Simulation summary

| crystal | symmetry | system | experiment | theory | remark | result |
|---|---|---|---|---|---|---|
| CaCo(SO4)2 | C2/m | - | - | r2SCAN+U shifted to the HSE06 gap | - | onset of direct absorption at 1 per μm 5.50 eV; calculated onset above band gap 0.47 eV; direct absorption at 589 nm 0.00 per μm; efficiency of an ideal solar cell 0.5 μm thick by direct absorption 0.0 % |
| BaAu3In | Cmcm | - | - | r2SCAN meta-GGA | - | interband ε2 (3 eV) 6.1; interband ε2 (5 eV) 4.7 |
| SiO2 | Cc | electrons | - | r2SCAN + spin-orbit coupling | - | Seebeck coefficient at 300 K (doping 1e+18 per cm³) -418 μV/K; Seebeck coefficient at 300 K (doping 1e+19 per cm³) -226 μV/K; Seebeck coefficient at 300 K (doping 1e+20 per cm³) -75 μV/K |
| C2H8CdN4O8Re2S2 | P2_1/c | - | - | r2SCAN+rVV10 | - | formation energy -0.87 eV per atom |
| Y8C3OS3 | R-3m | - | - | r2SCAN meta-GGA | - | nearest neighbours (Y–C) 2.49 Å; nearest neighbours (Y–O) 2.55 Å; nearest neighbours (Y–S) 2.77 Å |
| Ag2In6Sn | C2/m | - | - | r2SCAN meta-GGA | - | plasma frequency 6.06 eV; rms Fermi velocity 10.1 ×10⁵ m/s; resistivity times mean free path 14.1 ×10⁻¹⁶ Ω m²; lowest plasma frequency 5.85 eV; highest plasma frequency 6.33 eV; resistivity times mean free path along best axis 13.2 ×10⁻¹⁶ Ω m² |
| LaCoRuB2 | I-4m2 | - | - | r2SCAN meta-GGA | - | field gradient Vzz (B) 1.16 ×10²¹ V/m²; field gradient's asymmetry (B) 0.41; quadrupole coupling size (B) 1.14 MHz; highest NQR line (B) 0.585 MHz |
| Ca8Mg | I4/mmm | - | - | r2SCAN meta-GGA | - | interband ε2 (3 eV) 1.7; interband ε2 (5 eV) 3.1 |
| C2H6Cl3O2Ta | P-1 | - | - | r2SCAN+rVV10 | - | electrons per atom (filled shells, Ta 5d) 2.6; band centre from the valence band top (filled shells, Ta 5d) -3.32 eV; electrons per atom (filled shells, H 1s) 0.8; band centre from the valence band top (filled shells, H 1s) -5.19 eV; electrons per atom (filled shells, C 2p) 3.0; band centre from the valence band top (filled shells, C 2p) -4.39 eV |
| film of ZrGe2(010) [Cmcm] on Ba2SnO4(001) [I4/mmm] | - | - | - | r2SCAN+rVV10 | this method failed a lab check: work of separation | work of separation 1.03 J/m² |
| ZnFeIrO6 | P-31c | (0001) face, terminated by 3 O, with FeIr beneath, from the bulk band edges | - | r2SCAN meta-GGA | - | surface electron affinity 7.74 eV |
| CsYIn2Cl6 | R3 | - | - | GW (G0W0 from PBEsol) | - | calculated widest gap near the Fermi level 4.990 eV; calculated gap between filled and empty levels 4.990 eV |
| AgSn2Sb3 | Cc | (22-1) face | - | r2SCAN+rVV10 | - | surface energy 0.56 J/m² |
| TlEuCl3 | Cmcm | - | - | r2SCAN+rVV10 | - | energy above hull 44 meV/atom; cohesive energy 3.89 eV/atom; density 5.19 g/cm³; formation energy with spin-orbit coupling -2.114 eV/atom |
| Ca2Ga7Al | P-4m2 | - | - | r2SCAN meta-GGA | - | reflectance (450 nm) 65 %; reflectance (550 nm) 60 %; reflectance (633 nm) 59 %; reflectance (650 nm) 59 % |
| trigonal GST147 | - | P at the Sb position (site 2 of 2), 1 of 12 replaced | GeSb4Te7 (amorphous): optical gap = 0.5 eV (film, optical transmission) | HSE06 hybrid DFT | - | calculated widest gap near the Fermi level 0.478 eV; calculated gap between filled and empty levels 0.478 eV |